At the r²SCAN+rVV10 level, Co2TaSe3 (space group #11) shows a net magnetic moment μ of 0.00 Bohr magnetons per atom.
According to DFT-r2SCAN, Pt5Ag (space group #123) has a L* (CIELAB colour) of 88, an a* value of 0.00, a CIE 1976 b* coordinate of 4 and a metric chroma C*ab of 4.
According to DFT-r2SCAN, calcium pyrotantalate (space group #63) has a modulus of rigidity of 75.3 GPa, a Young's modulus of 193 GPa, a negative ratio of transverse to axial strain of 0.29, a volumetric mass density of 6.26 g/cc, a K of 147 GPa and a universal anisotropy index A^U of 0.72.
According to DFT-r2SCAN, AuCu3-type YbPd3 has a L* (CIELAB colour) of 70, an a* value of -1, a CIE 1976 b* coordinate of -10 and a metric chroma C*ab of 10.
In the lab, unstrained Ag (Fm-3m) shows a band gap of 0 eV (a metal, no gap). According to DFT-HSE06, hcp Ag (space group P63/mmc) (+2.25% shear strain between [11-20] and [0001]) has a calculated band-gap energy of 0.00 eV.
At the r²SCAN+rVV10 level, GaSiAsO5 (space group #63) shows a volumetric mass density of 3.03 g/cc, an energy relative to competing phases of 235 meV/atom and a cohesive energy per atom of 5.13 eV atom⁻¹.
At the DFT-r2SCAN level, Y2ReO5 (space group #87) shows an average volume of yttrium atoms by Bader partitioning of 12.3 Å³, an average volume of rhenium atoms by Bader partitioning of 12.6 Å³ and an average volume of oxygen atoms by Bader partitioning of 13.5 Å³.
According to DFT-r2SCAN, Sc2Pd9Zn (space group #123) has a Sc-site Vzz of -0.10 ×10²¹ V/m², an electric field gradient asymmetry η at the scandium nucleus of 0.00, a Sc quadrupolar coupling constant CQ (absolute value) of 0.533 MHz, a highest-frequency Sc NQR line of 0.114 MHz, a Zn-site Vzz of 0.17 ×10²¹ V/m² and an electric field gradient asymmetry η at the zinc nucleus of 0.00.